Computed values

| Compound | Space group | Method | Remark | Result |
|---|---|---|---|---|
| W3Mo2O15 | Pnma | r²SCAN+U+rVV10 | - | cell volume 1039 Å³; number of formula units Z 4 |
| LiAgUF8 | I-4m2 | GGA-PBEsol | - | cell volume (22 atoms) 320.3 Å³; volume per atom 14.56 Å³ |
| YScGe2 | Amm2 | r²SCAN | - | cell volume (Z = 2) 167.9 Å³; volume per atom 20.98 Å³ |
| Cs6Rb3Al3H4F14 | Immm, orthorhombic | r²SCAN | - | cell volume (Z = 2) 1103 Å³ |
| MgCdZn3O5 | Imm2, orthorhombic | DFT-LDA | - | cell volume 241.7 Å³; number of formula units Z 2 |
| CoSbTe | Pmn2_1, orthorhombic | MACE-MPA-0 (machine-learned potential) | - | cell volume (Z = 2) 127.2 Å³ |
| HfZr4V2N7 | Cm, monoclinic | PET-MAD-S 1.6 (machine-learned potential) | - | cell volume (28 atoms) 312.6 Å³ |
| Ga6PNSb4 | C222, orthorhombic | r²SCAN | - | cell volume (Z = 2) 570.1 Å³; volume per atom 23.75 Å³ |
| SrLaAsSe | C2, monoclinic | GGA-PBEsol | - | cell volume 940.0 Å³; number of formula units Z 8 |
| Ti2Zr2S7Se | P3m1, trigonal | rev-vdW-DF2 | - | cell volume (12 atoms) 250.7 Å³ |
| AgCaYF6 | P3, trigonal | PET-MAD-S 1.6 (machine-learned potential) | - | cell volume 113.4 Å³; number of atoms in the cell 9 |
| PbHgSeTe | P3m1, trigonal | GGA-PBEsol | - | cell volume 291.0 Å³; number of formula units Z 2; volume per atom 36.37 Å³ |
| Rb2MgHfS4 | C2, monoclinic | HSEsol | - | cell volume (16 atoms) 498.6 Å³ |
| Na2SeO | P6_3mc, hexagonal | SevenNet-l3i5 (machine-learned potential) | - | cell volume (8 atoms) 167.4 Å³ |
| GaAl4AsSb4 | Imm2, orthorhombic | GGA-PBEsol | - | cell volume 557.6 Å³; number of formula units Z 2 |
| YScGa6Al4N12 | C2 | GGA-PBEsol | doubtful: it relaxed to a cell whose proportions differ from the given one's by over 8% | cell volume (Z = 2) 564.7 Å³ |
| ordered Ge0.375Si0.625 | R3m, rhombohedral | GGA-PBEsol | - | cell volume (hexagonal axes, 24 atoms) 502.9 Å³; volume per atom 20.95 Å³ |
| Ti2PSe2 | P6_3/mmc, hexagonal | r²SCAN | - | cell volume (30 atoms) 595.8 Å³ |
| TaVSn | Imma, orthorhombic | OFR2 | - | cell volume (12 atoms) 206.3 Å³; volume per atom 17.19 Å³ |
| cubic caesium lead chloride | - | SevenNet-0 (machine-learned potential) | - | cell volume (Z = 1) 189.2 Å³ |
| Y4Au3Ge | Pmm2 | r²SCAN | - | cell volume (Z = 1) 190.5 Å³; volume per atom 23.81 Å³ |
| Ba17MgCr12S36 | P1, triclinic | r²SCAN | - | cell volume 1571 Å³; number of formula units Z 1; volume per atom 23.81 Å³ |
| ε-iron monosilicide | - | GGA-PBEsol | - | cell volume (Z = 4) 85.53 Å³; volume per atom 10.69 Å³ |
| ScZrCoSi2 | C2/m | GGA-PBEsol | - | cell volume 311.0 Å³; number of formula units Z 4 |
| B6PAs3Sb2 | P3m1 | GGA-PBEsol | - | cell volume 176.4 Å³; number of atoms in the cell 12 |
| NaAgMnI4 | I-4, tetragonal | r²SCAN+U+rVV10 | - | cell volume (14 atoms) 537.2 Å³ |
| K2CaCdBi2 | Ibam, orthorhombic | r²SCAN+rVV10 | - | cell volume 871.0 Å³; number of atoms in the cell 24 |
| ZrCoBC | P4/nmm, tetragonal | r²SCAN | - | cell volume (Z = 2) 84.29 Å³ |
| Cu2ZnGa2S5 | C222_1, orthorhombic | r²SCAN | - | cell volume (Z = 4) 751.2 Å³ |
| lead-tin yellow type I (Pb2SnO4) | P4_2/mbc, tetragonal | r²SCAN | - | cell volume (Z = 4) 492.2 Å³ |
| CsCl-type ScAl | - | revPBE+D3 | - | cell volume (2 atoms) 36.26 Å³; volume per atom 18.13 Å³ |
| Ca6Tl5Sn | Cmmm | r²SCAN | - | cell volume (Z = 2) 688.6 Å³; volume per atom 28.69 Å³ |